{"compound": "junction between Zn0.5625Hg0.4375S and Ge on a (110) Ge substrate", "method": "HSE06 + spin-orbit coupling", "remark": "this method failed a lab check: barrier for electrons", "electron barrier from the first layer into the second [eV]": 0.542}
{"compound": "C18H12Br2", "space_group": "No. 14", "method": "r²SCAN+rVV10", "electron mass (along a) [m_e]": 0.82, "electron mass (normal to the ab plane) [m_e]": 3.3, "electron mass (along b) [m_e]": 7.0}
{"compound": "hexagonal TaB2(0001) on a hexagonal WS2(0001) substrate", "method": "r²SCAN+rVV10 with HSE06 band edges", "remark": "this method failed a lab check: a barrier's change between two metals on one substrate", "electron barrier [eV]": 0.780, "hole barrier [eV]": 0.724}
{"compound": "ZnAgPO4", "space_group": "No. 14", "method": "r²SCAN", "computed least direct gap slope with log volume [eV]": 1.35, "hydrostatic bulk modulus [GPa]": 67.2}